Computed values

1. perovskite gadolinium scandate: a test of r²SCAN's magnetic order (no splitting calculated) (remark: not an altermagnet) mean altermagnetic splitting in HSE06 0.000 eV
2. BiOsO4 in C2/c: DFT-HSE06 mean altermagnetic splitting in HSE06 0.105 eV
3. silver cobalt aluminum fluoride Ag2CoAlF7 in C2/c: a test of r²SCAN+U's magnetic order (no splitting calculated) (remark: not an altermagnet) mean altermagnetic splitting in HSE06 0.000 eV
4. strontium chromium oxide Sr5Cr5O14 in R-3m: a test of r²SCAN+U's magnetic order (no splitting calculated) (remark: not an altermagnet) mean altermagnetic splitting in HSE06 0.000 eV
5. Fe3Mn2O24Sr4Y4Zr3 in Cc: DFT-HSE06 mean altermagnetic splitting in HSE06 0.136 eV
6. barium iridium oxide Ba2IrO5 in Pnma: a test of r²SCAN's magnetic order (no splitting calculated) (remark: not an altermagnet) mean altermagnetic splitting in HSE06 0.000 eV
7. MgNi4O8 in R-3m: a test of r²SCAN+U's magnetic order (no splitting calculated) (remark: not an altermagnet) mean altermagnetic splitting in HSE06 0.000 eV